Q: What does DFT-r2SCAN give for Rb2Mg3ScF12 (R-3m)?
A: The plasma frequency is 0.67 eV, the rms Fermi velocity is 0.69 ×10⁵ m/s, the resistivity times mean free path is 79.6 ×10⁻¹⁶ Ω m², the lowest plasma frequency is 0.18 eV, the highest plasma frequency is 0.81 eV and the resistivity times mean free path along best axis is 54.8 ×10⁻¹⁶ Ω m².